First-principles data

crystal & symmetry & theory & result \\
\hline
rhombohedral TlCeTeS & R3m, No. 160 & r²SCAN+rVV10 & S NQCC (absolute value) 1.28 MHz; S NQR frequency ν_NQR (highest line) 0.638 MHz \\
rhombohedral Ti₂PdCu₂Zn₂ & R3̄m, No. 166 & r2SCAN meta-GGA & Pd NQCC (absolute value) 11.0 MHz; Pd NQR frequency ν_NQR (highest line) 3.18 MHz; V_zz at the Cu nucleus 1.14 ×10²¹ V/m²; asymmetry parameter of the electric field gradient at Cu 0.04; Cu NQCC (absolute value) 6.06 MHz; Cu NQR frequency ν_NQR (highest line) 3.03 MHz \\
monoclinic NaLiIn₂I₄ & P2/m, No. 10 & r²SCAN+rVV10 & Li NQCC (absolute value) 0.0071 MHz; Li NQR frequency ν_NQR (highest line) 0.0036 MHz \\
ScCu4Zn8 & I4/mmm & r2SCAN meta-GGA & Cu NQCC (absolute value) 11.6 MHz; Cu NQR frequency ν_NQR (highest line) 6.38 MHz \\